tetragonal Fr2TeI4Br2 [I4/mmm, tetragonal] was studied in r²SCAN+rVV10, harmonic, at constant volume, where its harmonic phonon specific heat Cph at 298 K using the r2SCAN functional equals 221.4 J/(mol K).
orthorhombic Sc2Au [Pnma, orthorhombic] (element: Au) was studied in r²SCAN, harmonic, at constant volume, where its harmonic phonon specific heat Cph at 298 K using the r2SCAN functional equals 71.1 J/(mol K).